Computed values

Calculations on BaCrSb2 (I4/mmm) with PBEsol yield a cell volume (Z = 4) of 460.2 Å³ and a volume per atom of 28.76 Å³.

With PET-MAD-S 1.6 (machine-learned potential), we obtain for CdSiAs2 (P3m1) a cell volume of 99.67 Å³ and a number of formula units Z of 1.